First-principles data

Task: estimate the DFT-r2SCAN result for Na2PdP2O7 in C2/c.
Answer: isochoric specific heat at 298 K 0.624 J/(g K)

Q: What does DFT-r2SCAN give for Ba2Cu3O5 in Cmmm?
A: The elastic constant (C11) is 217 GPa, the elastic constant (C12) is 111 GPa, the elastic constant (C13) is 47.5 GPa, the elastic constant (C22) is 243 GPa, the elastic constant (C23) is 52.4 GPa and the elastic constant (C33) is 131 GPa.

Task: estimate the DFT-HSE06 result for the random-alloy phase of Zn0.75Ni0.25WO4 in P2/c.
Answer: calculated band gap 4.25 eV

Task: estimate the DFT-r2SCAN result for CdO in Fm-3m.
Answer: rms displacement along one axis at 0 K (Cd) 0.036 Å and rms displacement along one axis at 0 K (O) 0.060 Å

Q: What does r2SCAN+U give for CaFe2(PO4)2(OH) in Pbam?
A: The Neel temperature is 17 K, the mean field temperature is 121 K and the Curie Weiss temperature is -169 K.

Task: estimate the DFT-r2SCAN result for Ca2NbIr4Ge3 in P-4m2.
Answer: unscreened plasma energy of free electrons 2.70 eV, least unscreened plasma energy over polarisations 1.44 eV, lowest plasmon 16.01 eV, sunlight absorbed by an opaque piece 50 %, daylight through a 10 nm film 30 % and width of hyperbolic range 0.00 eV

Q: What does DFT-r2SCAN give for Lu4Zr3O12 in P-1?
A: The energy above hull is 0.0 meV/atom, the cohesive energy is 7.43 eV/atom and the density is 8.00 g/cm³.

Task: estimate the DFT-r2SCAN result for V3Al in P4/mmm.
Answer: unscreened plasma energy of free electrons 2.51 eV, least unscreened plasma energy over polarisations 2.27 eV, lowest plasmon 18.42 eV, sunlight absorbed by an opaque piece 44 %, daylight through a 10 nm film 17 % and width of hyperbolic range 0.00 eV

Task: estimate the DFT-PBEsol result for the neutral point defect V_Ti in TiWP2 in P-3m1 (36-atom cell).
Answer: density of states within about 0.4 eV of the Fermi level 0.467 states/eV per atom

Task: estimate the DFT-r2SCAN result for Sr2Pd6BAs in R-3m.
Answer: electrons per atom (filled shells, Pd 4d) 9.4, band centre from the Fermi level (filled shells, Pd 4d) -3.02 eV, electrons per atom (filled shells, B 2p) 2.5, band centre from the Fermi level (filled shells, B 2p) -4.22 eV, electrons per atom (filled shells, As 4s) 1.6 and band centre from the Fermi level (filled shells, As 4s) -11.87 eV

Task: estimate the DFT-r2SCAN result for Ni4Al3Ge in R3.
Answer: spin polarisation of the current, negative for the minority spin 0.00 %, lowest plasma frequency of any direction 4.02 eV, highest plasma frequency of any direction 4.23 eV, resistivity times mean free path 17.3 10⁻¹⁶ Ω m², resistivity times mean free path, along the best axis 16.0 10⁻¹⁶ Ω m² and resistivity times mean free path, along the worst axis 18.0 10⁻¹⁶ Ω m²

Task: estimate the DFT-r2SCAN result for Nb2V3As2 in C2/m.
Answer: elastic constant (C44) 103 GPa, elastic constant (C55) 63.3 GPa, elastic constant (C66) 118 GPa, elastic constant (C15) -10.6 GPa, elastic constant (C25) 25.2 GPa and elastic constant (C35) -6.2 GPa

Q: What does DFT-r2SCAN give for Sc4HfIn5 in P4/mmm?
A: The states at the Fermi level is 0.50 per eV per atom.

Q: What does DFT-r2SCAN give for Pr3WO6Cl3 in P63/m?
A: The electronic permittivity is 4.49, the ionic permittivity is 11.5, the refractive index is 2.12, the birefringence is 0.094, the reflectance below the gap is 0.129 and the electronic polarisability is 26.3 Å³ per formula unit.

Q: What does HSE06+SOC give for holes in FeSi-type RhSn?
A: The Seebeck coefficient at 600 K (doping 1e+18 per cm³) is 44 μV/K, the Seebeck coefficient at 600 K (doping 1e+19 per cm³) is 44 μV/K, the Seebeck coefficient at 600 K (doping 1e+20 per cm³) is 46 μV/K and the Seebeck coefficient at 600 K (doping 1e+21 per cm³) is 51 μV/K.

Task: estimate the DFT-r2SCAN result for ScZrFeRh in P4mm.
Answer: volume 16.4 Å³/atom

Q: What does DFT-r2SCAN give for BaAu2Ga5 in Immm?
A: The resistivity times mean free path along worst axis is 21.8 ×10⁻¹⁶ Ω m².

Q: What does r2SCAN with HSE06 band edges give for the point defect V_Te in CaTiTeO6 in P312 (in the growth that favours it most)?
A: The formation energy with Fermi level at valence band top (charge +4) is 3.70 eV, the formation energy with Fermi level at valence band top (charge +3) is 3.56 eV, the formation energy with Fermi level at valence band top (charge +1) is 6.99 eV, the formation energy with Fermi level at valence band top (charge -1) is 10.39 eV, the formation energy with Fermi level at valence band top (charge -2) is 13.40 eV and the formation energy with Fermi level at valence band top (charge -3) is 17.04 eV.

Q: What does DFT-HSE06 give for RaCa2(CO3)2F2 in Cmcm?
A: The calculated least direct gap is 6.90 eV, the calculated band gap with spin-orbit coupling is 6.83 eV and the calculated least direct gap with spin-orbit coupling is 6.90 eV.

Q: What does r2SCAN with HSE06 band edges give for the point defect Mn_Ga in ZnInGaO4 in R3m (remark: further charges may be stable)?
A: The emission width at 300 K (electron capture at charge +1) is 0.67 eV.

Task: estimate the PET-OMat-S (machine-learned potential) result for Sr4Sn2Si3Ge in Cm.
Answer: shear modulus (Hill average) 23.88 GPa, Young's modulus (Hill average) 59.42 GPa, highest zone-centre vibration of the computed cell 360.5 cm⁻¹, energy of mixing from Sr2SnGe2 and Sr2SnSi2 in the Cmmm structure 3.864 meV/atom, Poisson's ratio (Hill average) 0.244 and longitudinal speed of sound in a polycrystal 3.972 km/s

Task: estimate the DFT-r2SCAN result for Nb9PdAs7 in P-6.
Answer: mean interband ε2 from 800 to 2500 nm 45

Q: What does DFT-HSE06 give for Mg2MnReN4 in I-42m?
A: The calculated least direct gap is 0.85 eV.

Task: estimate the r2SCAN with HSE06 band edges result for the point defect Au_i in hexagonal La2O3 in P-3m1 (in the growth that favours it most) (remark: further charges may be stable).
Answer: formation energy with Fermi level in mid gap 4.65 eV